DFT results

r²SCAN predicts that samarium oxyfluoride in No. 166 has a volume of the unit cell (hexagonal axes, Z = 6) of 255.2 Å³.